Simulation summary

Within r2SCAN+rVV10, RuMn2Te6 (P-31m) is found to have a density of states at the Fermi energy of 0.55 per eV per atom.

ordered Y3In1.5Al0.5 (P2_1/m) was studied in DFT-r2SCAN, where its density of states at the Fermi energy equals 0.55 per eV per atom.

Within DFT-r2SCAN, Ga3V12Si (Pmmm) is found to have a density of states at the Fermi energy of 1.19 per eV per atom.

Within DFT-r2SCAN, PtPd2La (P4/mmm) is found to have a density of states at the Fermi energy of 0.26 per eV per atom.

Within DFT-r2SCAN, AlGa2Rh4Y (R-3m) is found to have a density of states at the Fermi energy of 0.24 per eV per atom.

Zr2PTe (P63/mmc) was studied in DFT-r2SCAN, where its density of states at the Fermi energy equals 0.38 per eV per atom.

Within r2SCAN+U, Ag3PuCl2F6 (C2/m) is found to have a density of states at the Fermi energy of 0.31 per eV per atom.

InAg (C2/m) was studied in DFT-r2SCAN, where its density of states at the Fermi energy equals 0.29 per eV per atom.

Co4MnS8 (C2/m) was studied in DFT-r2SCAN, where its density of states at the Fermi energy equals 0.37 per eV per atom.

Within DFT-r2SCAN, Al3AuIr2Zr3 (P-62m) is found to have a density of states at the Fermi energy of 0.33 per eV per atom.

Ni3ScC (Pm-3m) was studied in DFT-r2SCAN, where its density of states at the Fermi energy equals 0.64 per eV per atom.

Within DFT-r2SCAN, Sn4La3Sr2 (P2_1/c) is found to have a density of states at the Fermi energy of 0.34 per eV per atom.

Mn2NbHf (P4/mmm) was studied in DFT-r2SCAN, where its density of states at the Fermi energy equals 0.52 per eV per atom.

Within DFT-r2SCAN, ordered PdIn0.5Al0.5 (P2_1) is found to have a density of states at the Fermi energy of 0.29 per eV per atom.

Within r2SCAN+rVV10, Na2Sn3Te6 (C2/m) is found to have a density of states at the Fermi energy of 0.40 per eV per atom.

RhSc6Se2 (P-62m) was studied in DFT-r2SCAN, where its density of states at the Fermi energy equals 0.85 per eV per atom.